First-principles data

When FeCoRh [I4mm] is calculated with r²SCAN, the cell volume V (Z = 2) is 75.00 Å³.
When Cu2Sr2O5 [Pbam, No. 55] is calculated with r²SCAN, the unit-cell volume (18 atoms) is 220.7 Å³.
We ran r²SCAN on lithium gallium sulfide [I-42d, No. 122] and found that its conventional cell volume (16 atoms) is 323.4 Å³ and its volume per atom is 20.21 Å³.
When RbCl [P63/mmc] is calculated with GGA-PBEsol, the unit cell volume is 140.0 Å³ and the number of atoms in the cell is 4.
We ran r²SCAN on VTiCoS4 [Cm, No. 8] and found that its cell volume V (14 atoms) is 230.9 Å³ and its volume per atom is 16.49 Å³.
When Zn3MgSe2Te2 [P3m1, No. 156] is calculated with GGA-PBEsol, the volume of the conventional unit cell is 210.5 Å³ and the number of formula units Z is 1.
When HfSi5C4Ge2 [P3m1, No. 156] is calculated with r²SCAN, the unit cell volume (12 atoms) is 169.4 Å³ and the volume per atom is 14.12 Å³.
When L12 PdAu3 [Pm-3m] is calculated with EAM (force field), the unit cell volume is 65.57 Å³ and the number of atoms in the cell is 4.
When L21-AlNi2Ti is calculated with LDA, the unit cell volume is 192.5 Å³ and the number of atoms in the cell is 16.
We ran r²SCAN on Pt9Y2Ca [R-3m, No. 166] and found that its volume of the conventional unit cell (hexagonal axes, Z = 3) is 662.0 Å³.
We ran PET-OMAD-S (machine-learned potential) on AuAlS2 [R-3m] and found that its conventional cell volume (hexagonal axes, Z = 3) is 227.7 Å³.
When Ti2C [P-3m1] is calculated with GGA-PBEsol, the cell volume V is 38.83 Å³ and the number of formula units Z is 1.
When K2CoIrS4 [P2/m] is calculated with r2SCAN+rVV10, the unit-cell volume (Z = 1) is 151.5 Å³.
When Lu2SeS [P4/mmm, No. 123] is calculated with GGA-PBEsol, the volume of the unit cell is 80.23 Å³ and the number of atoms in the cell is 4.
We ran r²SCAN on NiTiCaAs2 [I-4m2, No. 119] and found that its conventional cell volume is 190.1 Å³, its number of formula units Z is 2 and its volume per atom is 19.01 Å³.
We ran r²SCAN on Nb5Ge3 [I4/mcm] and found that its cell volume (32 atoms) is 537.9 Å³ and its volume per atom is 16.81 Å³.
When Ti3HfC4 [Cmmm] is calculated with MACE-MPA-0 (machine-learned potential), the cell volume (16 atoms) is 173.5 Å³.
We ran r2SCAN+D4 on NO2ClF2 [P-1, No. 2] and found that its unit cell volume (Z = 2) is 194.9 Å³.
We ran r2SCAN+D3(BJ) on As4Te3SeCl4 [P1, No. 1] and found that its unit cell volume (12 atoms) is 320.1 Å³.
We ran GGA-PBE on Rh2CeSi2 [I4/mmm, No. 139] and found that its cell volume is 169.5 Å³, its number of atoms in the cell is 10 and its volume per atom is 16.95 Å³.
When Sn2Ca2SrBa [Pmn21, No. 31] is calculated with GGA-PBEsol, the unit cell volume (12 atoms) is 422.3 Å³.
We ran r²SCAN on Na2CaMg3Al2S8 [P1] and found that its unit cell volume is 379.2 Å³ and its number of atoms in the cell is 16.
We ran SOGGA on Mn2Al [Fmmm] and found that its volume of the unit cell is 133.9 Å³, its number of formula units Z is 4 and its volume per atom is 11.16 Å³.
When PbPdS4 [C2/m, No. 12] is calculated with optB86b-vdW, the cell volume is 251.5 Å³ and the number of formula units Z is 2.